With HSE06 hybrid DFT, we obtain for Na2AcLaSe4 in P2/m a computed energy band gap of 2.98 eV. With PET-OMAD-S (machine-learned potential), we obtain for Zr$_{3}$Rh$_{2}$Pt in P4/mmm (remark: without LO-TO splitting) a top zone-centre optical mode of 194 1/cm. Calculations on InAlP$_{2}$ in P$\bar{4}$m2 ((001) plane strained biaxially by +3%) with r2SCAN meta-GGA yield a softest optical mode frequency at q = 0 (negative if unstable) of 111.8 1/cm, a κ$_{l}$,avg (300 K) of 35.35 W/mK, a κ$_{L}$ perpendicular to c at 300 K of 40.85 W/mK, a lattice contribution to the c-axis thermal conductivity at 300 K of 24.35 W/mK and an average κ$_{L}$ at 300 K (isotopically pure) of 35.44 W/mK. With r2SCAN meta-GGA, we obtain for ZrTiAl in Cmcm an absolute value of eQV_zz/h at the titanium nucleus of 10.5 MHz, a max. NQR freq. (Ti) of 2.21 MHz, a V$_{zz}$(Al) of 2.22 ×10²¹ V/m², an Al quadrupolar asymmetry parameter η$_{Q}$ of 0.43, an absolute value of eQV_zz/h at the aluminum nucleus of 7.87 MHz and a max. NQR freq. (Al) of 2.28 MHz. With r2SCAN + spin-orbit coupling, we obtain for Ag$_{2}$SnSe$_{3}$ in Imm2 (remark: The undoped crystal's own electrons and holes change the coefficient by 10 μV/K or more up to 10²⁰ per cm³ at 300 K, up to 10²⁰ at 600 K and up to 10²⁰ at 900 K, and the second set's often at heavier doping and lower temperature too. Those values, of which some even have their sign reversed, hang on the overlap, and on giving electrons and holes the same relaxation time. r2SCAN can close a real gap) a Seebeck coefficient at zero doping and T = 300 K of 1 uV/K, a Seebeck coefficient at zero doping and T = 600 K of -19 uV/K and a Seebeck coefficient at zero doping and T = 900 K of -35 uV/K. Calculations on InO(OH) in Pmn2$_{1}$ with r2SCAN meta-GGA yield an E above hull of 0.0 meV/atom, a cohesive energy of 4.18 eV/atom and a density ρ of 6.12 g/cm^3. Experiment gives it a density of 6.25 g/cm³ (X-ray density). With r2SCAN meta-GGA, we obtain for trigonal Mg$_{3}$As$_{2}$ a modulus of rigidity (G) of 26.4 GPa, a modulus of elasticity of 68.8 GPa, a Poisson's ratio σ of 0.30, a density ρ of 3.49 g/cm^3, an incompressibility K of 58.3 GPa and a universal anisotropy index (5G_V/G$_{R}$ + K$_{V}$/K$_{R}$ − 6) of 2.1. As measured, Mg3As2 (phase not stated) has a density of 3.15 g/cm³ (298 K). Calculations on Zn$_{2}$Al$_{3}$CrO$_{8}$ in R$\bar{3}$m with r2SCAN+U yield a u$_{rms}$ of O along c at 298 K of 0.062 angstrom and an O RMS displacement ⊥ c at 298 K of 0.062 angstrom.